According to r²SCAN+rVV10, Pb2SeS in R-3m has a volume of the conventional unit cell (hexagonal axes) of 330.8 Å³ and a number of formula units Z of 3.

At the r2SCAN level, ZrP (zirconium monophosphide) in Fm-3m shows a conventional cell volume (8 atoms) of 148.2 Å³.

According to r²SCANh, RaTiO3 in Pm-3m has a unit cell volume (5 atoms) of 65.85 Å³.

According to PET-OMAD-S (machine-learned potential), HgZn4Te3S2 in P1 has a cell volume of 251.6 Å³ and a number of formula units Z of 1.

At the SevenNet-l3i5 (machine-learned potential) level, cubic perovskite lanthanum titanium trioxide shows a unit cell volume of 62.01 Å³ and a number of atoms in the cell of 5.

At the PET-MAD-S 1.6 (machine-learned potential) level, HfSiO4 (hafnium silicate) in P-42_1m shows a volume of the conventional unit cell (12 atoms) of 120.4 Å³.

According to PBE, Au2I3 in R-3c has a unit-cell volume (hexagonal axes, 30 atoms) of 1003 Å³.

At the PBEsol level, ZrTiMoN3 in Imm2 shows a unit cell volume of 123.6 Å³ and a number of atoms in the cell of 12.

At the r²SCAN+rVV10 level, Hg2PoTe in Cmmm shows a unit cell volume (16 atoms) of 614.7 Å³.

At the PBEsol level, GeHfO4 in P-6m2 shows a unit cell volume (12 atoms) of 302.8 Å³.

According to MACE-MPA-0 (machine-learned potential), SnGe4 in C2/m has a unit cell volume (20 atoms) of 509.5 Å³ and a volume per atom of 25.47 Å³.

At the r2SCAN level, Ba3LaZnWReO12 in R3m shows a volume of the unit cell (hexagonal axes, 57 atoms) of 771.2 Å³.